First-principles data

Q: What does r2SCAN + spin-orbit coupling give for mobile electrons in lithium metaplumbate (No. 15)?
A: The Seebeck coefficient at 600 K (doping 1e+18 per cm³) is -469 μV/K, the Seebeck coefficient at 600 K (doping 1e+19 per cm³) is -275 μV/K and the Seebeck coefficient at 600 K (doping 1e+20 per cm³) is -109 μV/K.

Task: estimate the r2SCAN+rVV10 result for Li2SrSiTe4 (I-42m).
Answer: formation energy -0.99 eV/atom

Q: What does hybrid DFT (HSE06) give for BaLaMgFeO5 (P4mm)?
A: The largest atomic moment is 3.76 μB, the magnetisation is 0.00 T and the lead of parallel spins over the best other order is -154 meV per magnetic atom.

Q: What does r2SCAN + spin-orbit coupling give for NbPCl10 (No. 2)?
A: The valence spin splitting is 0.00 meV, the valence spin splitting coefficient α is 0.00 eV Å, the conduction spin splitting is 0.00 meV and the conduction spin splitting coefficient α is 0.00 eV Å.

Q: What does DFT (r2SCAN) give for Ca4MgNi (F-43m)?
A: The net magnetic moment is 0.00 μB/atom.

Q: What does r2SCAN+rVV10 give for SrB2Cl8 (No. 15)?
A: The electrons per atom (filled shells, B 2p) is 2.1, the electrons per atom (filled shells, Cl 3p) is 5.3 and the band centre from the valence band top (filled shells, Cl 3p) is -1.90 eV.

Q: What does DFT (r2SCAN) give for SbO2 (Pna21)?
A: The strongest infrared line is 338 cm-1, the strongest infrared line's intensity is 424 km/mol, the total infrared intensity is 2920 km/mol and the highest polar longitudinal frequency is 814 cm-1.

Task: estimate the hybrid DFT (HSE06) result for oxygen incorporated on the nitrogen sublattice in Ga3AlN4 (No. 215).
Answer: transition level above valence band (+1/0) 3.59 eV and transition level below conduction band (+1/0) 0.04 eV

Task: estimate the DFT (r2SCAN) result for La2Pd2AsP (No. 187).
Answer: interband ε2 (0.5 eV) 1.4, interband ε2 (0.75 eV) 1.5, interband ε2 (1 eV) 1.9, interband ε2 (1.25 eV) 4.4, interband ε2 (1.5 eV) 18 and interband ε2 (2 eV) 20

Q: What does DFT (r2SCAN) give for CaAgMgSi2 (No. 119)?
A: The lowest optical phonon at the zone centre (negative if imaginary) is 113.8 cm⁻¹.

Task: estimate the DFT-PBEsol result for CaHgCl2 (No. 166) (+3.38% shear strain between [0001] and [11-20]).
Answer: energy relative to the unstrained cell 0.155 meV/atom and shear stress 0.048 GPa

Task: estimate the r2SCAN+U shifted to the HSE06 gap result for RbK2CrO4 (No. 42).
Answer: refractive index at long wavelengths 1.71, electronic permittivity 2.94, refractive index at 589 nm 1.75, birefringence at long wavelengths 0.033, birefringence at 589 nm 0.037 and onset of direct absorption at 1 per μm 4.10 eV